With first-order quasi-harmonic phonons in HSE06 (with r2SCAN's k-mesh correction), we obtain for orthorhombic LaYO<sub>3</sub> (space group Pnma, orthorhombic) a B<sub>Reuss</sub> at room temperature from HSE06 of 136.8 GPa, a mean linear thermal expansion coefficient from 300 to 1000 K calculated with HSE06 of 8.2 ppm/K, an average linear thermal expansion coefficient at room temperature (HSE06) of 7.2 ppm/K, a HSE06-calculated mean Grüneisen constant at room temperature of 1.32, a constant-pressure heat capacity C<sub>p</sub> at room temperature (HSE06) of 106.0 J/(mol K) and a HSE06 thermal pressure coefficient at room temperature of 3.01 MPa/K. In experiments on LaYO3 (Pnma), the linear thermal expansion coefficient is 11.4 10⁻⁶/K (doped with 10 mol% Sr, moist air, dilatometry). Calculations on ZnInAlTe4 (space group I-4) with first-order quasi-harmonic phonons in HSE06 (with r2SCAN's k-mesh correction) yield a B<sub>Reuss</sub> at room temperature from HSE06 of 27.9 GPa, an average linear thermal expansion coefficient at room temperature (HSE06) of 9.0 ppm/K, a HSE06-calculated mean Grüneisen constant at room temperature of 0.65, a constant-pressure heat capacity C<sub>p</sub> at room temperature (HSE06) of 167.3 J/(mol K), a HSE06 thermal pressure coefficient at room temperature of 0.77 MPa/K and a HSE06 equilibrium volume at room temperature with phonon contributions of 33.23 Å3/atom.